Simulation summary

[r2SCAN] cubic AlB3P4 (P-43m): volume of the conventional unit cell (8 atoms) = 110.9 Å³, volume per atom = 13.86 Å³
[r2SCAN] tetragonal ZnNiZrSc (P4mm): volume of the conventional unit cell (4 atoms) = 68.64 Å³, volume per atom = 17.16 Å³
[PBEsol] Ga2AlP2Bi (I-4m2): volume of the conventional unit cell (12 atoms) = 282.8 Å³, volume per atom = 23.57 Å³
[GFN1-xTB (tight binding)] monoclinic SnGe2 (C2/m): volume of the conventional unit cell = 319.8 Å³, number of formula units Z = 4, volume per atom = 26.65 Å³
[PET-OMat-S (machine-learned potential)] monoclinic Pt3FeB4 (Pm): volume of the conventional unit cell (8 atoms) = 82.00 Å³, volume per atom = 10.25 Å³
[HSE06] monoclinic ordered Si0.5Ge0.5C (Cm): volume of the conventional unit cell (32 atoms) = 353.4 Å³
[r2SCAN] monoclinic NpSc2Ca3N6 (C2/m): volume of the conventional unit cell (Z = 2) = 320.6 Å³
[WC] orthorhombic Au2InKI4 (I222): volume of the conventional unit cell = 547.8 Å³, number of atoms in the cell = 16
[PBEsol] trigonal Pt2IrTi3Si3 (P3m1): volume of the conventional unit cell = 151.0 Å³, number of formula units Z = 1, volume per atom = 16.78 Å³
[r2SCAN] orthorhombic Sn3Nb2 (Cmce): volume of the conventional unit cell (40 atoms) = 857.7 Å³
[r2SCAN] ZrNbNi2Ge2 (Pmn21): volume of the conventional unit cell = 177.5 Å³, number of formula units Z = 2
[r2SCAN] RbPb2BiO4 (C2): volume of the conventional unit cell = 671.4 Å³, number of formula units Z = 4, volume per atom = 20.98 Å³
[MACE-MPA-0 (machine-learned potential)] AuBr (I41/amd): volume of the conventional unit cell (Z = 8) = 513.1 Å³, volume per atom = 32.07 Å³
[r2SCAN+rVV10] triclinic TaCsH2Cl8 (P-1): volume of the conventional unit cell (12 atoms) = 300.5 Å³
[PBEsol] hexagonal Mg2PBr (P-6m2): volume of the conventional unit cell (4 atoms) = 96.99 Å³
[MACE-MPA-0 (machine-learned potential)] orthorhombic SnNbZrBa3O9 (Amm2): volume of the conventional unit cell = 448.1 Å³, number of formula units Z = 2
[r2SCAN+rVV10] rhombohedral Ac3CeCs4S8 (R-3m): volume of the conventional unit cell (hexagonal axes) = 1624 Å³, number of formula units Z = 3, volume per atom = 33.83 Å³
[r2SCAN+rVV10] CsPt6Te2 (P4/mmm): volume of the conventional unit cell (Z = 1) = 197.0 Å³
[LDA] SiGe (P-6m2): volume of the conventional unit cell = 82.34 Å³, number of formula units Z = 2, volume per atom = 20.59 Å³
[MACE-MPA-0 (machine-learned potential)] rhombohedral Zn2ScSbS6 (R3): volume of the conventional unit cell (hexagonal axes) = 608.8 Å³, number of atoms in the cell = 30
[r2SCAN] rhombohedral GaIrSi6 (R-3): volume of the conventional unit cell (hexagonal axes) = 392.6 Å³, number of atoms in the cell = 24
[r2SCAN] BaTa2O6 (Fm-3m): volume of the conventional unit cell (36 atoms) = 507.6 Å³, volume per atom = 14.10 Å³
[r2SCAN] monoclinic AuPdZrYBa (C2/m): volume of the conventional unit cell = 522.6 Å³, number of formula units Z = 4
[r2SCAN] hexagonal NbBiSe2 (P63/mmc): volume of the conventional unit cell = 195.5 Å³, number of formula units Z = 2
[r2SCAN] orthorhombic yttria (Pbcn): volume of the conventional unit cell (20 atoms) = 282.0 Å³
[PBEsol] A15 AlV3: volume of the conventional unit cell (8 atoms) = 107.3 Å³
[SevenNet-0 (machine-learned potential)] tetragonal PdLaAs (I41md): volume of the conventional unit cell = 276.1 Å³, number of formula units Z = 4, volume per atom = 23.00 Å³
[PBEsol] orthorhombic ZrBi2O5 (Cmc21): volume of the conventional unit cell (Z = 4) = 517.1 Å³
[PBEsol] rhombohedral NiCo3TaTi (R3m): volume of the conventional unit cell (hexagonal axes) = 216.5 Å³, number of formula units Z = 3
[r2SCAN] TiCrC2 (P63/mmc): volume of the conventional unit cell (Z = 2) = 72.88 Å³
[r2SCAN] tetragonal PbMgCs2Se4 (I-42m): volume of the conventional unit cell (Z = 2) = 546.1 Å³, volume per atom = 34.13 Å³
[PBEsol] tetragonal Hf2Te (I4/mmm): volume of the conventional unit cell (6 atoms) = 127.3 Å³, volume per atom = 21.22 Å³